Crystal	Symmetry	Case	Theory	Remark	Result
ordered Mg0.5Cd0.5Te	No. 115	Cd vacancy, growth conditions most conducive to defect formation	r2SCAN+rVV10 with HSE06 band edges	further charges may be stable	formation energy at the VBM for charge state +3 1.75 eV; formation energy at the VBM for charge state +2 1.54 eV; formation energy at the VBM for charge state 0 2.35 eV; formation energy at the VBM for charge state -1 2.69 eV; formation energy at the VBM for charge state -2 3.83 eV
RuMn2Ta3	No. 123	-	r²SCAN	-	small-sphere absorption in water over the 400–700 nm range 7.1 μm²/μm³; small-sphere absorption in water over the 700–1350 nm range 3.7 μm²/μm³
V2GaC (10-10)/AlInAs2 (100) [zincblende (110)]	-	-	r2SCAN+rVV10	-	smallest cross-interface atomic separation 2.52 Å; interface dipole -0.0916 eV
CsNdHgSe3	Cmcm	at 300 K	r2SCAN+rVV10	-	frequency at 50% cumulative lattice thermal conductivity 28 1/cm; frequency at 90% cumulative lattice thermal conductivity 83 1/cm
ordered SnSe0.25S0.75	No. 6	holes in the valence band	r2SCAN+SOC	The undoped crystal's own electrons and holes change the coefficient by 10 μV/K or more up to 10¹⁸ per cm³ at 900 K, and the second set's often at heavier doping and lower temperature too. Those values hang on the gap, and on giving electrons and holes the same relaxation time. r2SCAN usually makes a gap too narrow. HSE06 gives these bands a gap of 0.99 eV	highest power factor normalised by the relaxation time at 600 K with a Seebeck coefficient of magnitude no less than 100 microvolts per K 12 ×10¹⁰ W/(m K² s)
SnMgRb2S4	No. 82	-	r2SCAN+rVV10	-	formation energy -1.24 eV per atom
ZrGe2O6	No. 8	-	MACE-MPA-0 (machine-learned potential)	doubtful	lowest Γ-point phonon frequency excluding acoustic modes (imaginary reported as negative) 69.77 1/cm
Am2CuCsSe4	No. 63	-	r2SCAN+rVV10	-	magnetization 0.62 T; spin polarization P at the Fermi energy 100 %
Al5AgSe8	No. 111	at a temperature of 300 K	r2SCAN+rVV10	-	phononic part of the thermal conductivity 2.7 W/mK; lattice thermal conductivity κ_pure of isotopically pure material 2.7 W/mK; polycrystalline lattice thermal conductivity (100 nm grain size) 1.9 W/mK; lattice contribution to the thermal diffusivity 1.7 mm²/s; constant-volume heat capacity 1.53 MJ/(m³ K); heat-capacity-weighted anharmonic phonon linewidth as a percentage of frequency 1.7
Nb2PdPt9	P4/mmm	-	r²SCAN	-	n(Nb 4d) per atom summed over filled states 4.0; occupied Nb 4d band centre relative to E_F -3.98 eV; n(Pd 4d) per atom summed over filled states 9.3; occupied Pd 4d band centre relative to E_F -2.43 eV; n(Pt 5d) per atom summed over filled states 8.9; occupied Pt 5d band centre relative to E_F -3.78 eV
ScYO2S	No. 99	at a temperature of 600 K	r²SCAN	-	Λ_median of heat-carrying phonons 23 nm; median heat-carrier speed 3.4 km/s; median phonon lifetime (heat-carrying modes) 6.2 ps
ScAsS (101) surface	No. 62	terminated by Sc over S, from the bulk band edges	HSE06	-	surface ionization energy 4.34 eV
alpha-MoB	-	+1.6% biaxial strain parallel to (100), zero out-of-plane strain	MACE-MPA-0 (machine-learned potential)	-	energy relative to the unstrained structure 14.04 meV/atom; mean in-plane stress σ_∥ (positive = tensile) 12.98 GPa
Ga4AuCa	No. 63	-	r²SCAN	-	width of the hyperbolic region 0.00 eV; average interband contribution to Im(ε) in the 800–2500 nm range 61
Au2Sr3Ba2	No. 12	-	r²SCAN	-	electronic density of states at the Fermi level N(E_F) 0.71 per eV per atom
SnCa2SrTe4	No. 10	-	r2SCAN+rVV10 shifted to the HSE06 gap	-	computed excess of the optical onset over the energy gap 0.15 eV; direct-transition absorption onset at α = 10 × 10⁴ cm⁻¹ 2.75 eV; α at 589 nm (direct transitions only) 0.00 per μm; photovoltaic efficiency limit of a 0.5 μm film from direct optical transitions 13.8 %
Nb5Pt4Zn	P4/mmm	-	r²SCAN	-	electronic density of states at the Fermi level N(E_F) 0.52 per eV per atom
ZnPSeS2	C2/m	-	r2SCAN+rVV10	-	E_exf 16.1 meV/Å^2; per-atom exfoliation energy 51 meV/atom; exfoliation energy for a more favorable stacking order 16.6 meV/Å^2; monolayer ionization energy 6.10 eV
HfO2	No. 137	-	WC	-	electron effective mass m* 0.80 m₀
Li2RhGa	F-43m	-	LDA	-	lowest Γ-point phonon frequency excluding acoustic modes (imaginary reported as negative) 192.8 1/cm
MnB4	Pnnm	-	r²SCAN	-	α_V/3 at 1300 K 8.7 10⁻⁶/K
two-layer pseudowollastonite (CaSiO3)	C2/c	interstitial H, in the growth that favours it most	r2SCAN with HSE06 band edges	-	formation energy at the VBM for charge state +1 -2.20 eV; formation energy at the VBM for charge state 0 2.98 eV; formation energy at the VBM for charge state -1 6.27 eV
PtKGe2	No. 63	-	r²SCAN	-	n(K 3p) per atom summed over filled states 6.0; occupied K 3p band centre relative to E_F -14.73 eV; n(Pt 5d) per atom summed over filled states 9.0; occupied Pt 5d band centre relative to E_F -3.74 eV; n(Ge 4s) per atom summed over filled states 1.6; occupied Ge 4s band centre relative to E_F -8.11 eV
Sc7O8	Fm-3m	-	r²SCAN	-	net magnetization 0.00 μB per atom
CeK2O3	No. 12	-	r²SCAN	-	EFG tensor eigenvalue V_zz for Ce 10.7 ×10²¹ V/m²; quadrupole asymmetry parameter for cerium 0.12
BiLaO4	No. 15	-	HSE06	-	computed bandgap energy 2.45 eV
Pd5Te	No. 12	-	r²SCAN	-	formation energy -0.19 eV per atom
AlPtO4	No. 109	N-for-O substitution (next to 2 Al and 1 Pt), site fraction 1/16	r2SCAN+D3(BJ)	-	energy of substitution 4.05 eV
ordered Sr4Sb0.5As2.5	No. 82	-	r2SCAN+rVV10	metallic, and in good metals electrons carry most of the heat	Pugh ratio (K/G) 1.99; longitudinal elastic wave velocity (v_l) 3.81 km/s; transverse elastic wave velocity v_t 2.09 km/s; Debye sound velocity v_D 2.33 km/s; Debye temperature (Θ_D) 222 K; lower limit of lattice thermal conductivity 0.45 W/mK
Au5IrMg6	No. 65	-	r²SCAN	-	interband part of Im ε(ω) at a photon energy of 3 eV 6.5; interband part of Im ε(ω) at a photon energy of 5 eV 2.9
Au4LaCa2Ba	No. 166	-	r²SCAN	metallic, and in good metals electrons carry most of the heat	Pugh ratio (K/G) 2.46; longitudinal elastic wave velocity (v_l) 2.70 km/s; transverse elastic wave velocity v_t 1.39 km/s; Debye sound velocity v_D 1.56 km/s; Debye temperature (Θ_D) 154 K; lower limit of lattice thermal conductivity 0.34 W/mK
GeTe2O6	No. 14	O vacancy, atomic position 4e: 0.19, 0.09, 0.24	DD-RSH-CAM	-	(2+/+) charge transition level above the VBM 3.10 eV; (2+/+) charge transition level below the CBM 3.73 eV; (+/0) charge transition level above the VBM 3.42 eV; (+/0) charge transition level below the CBM 3.40 eV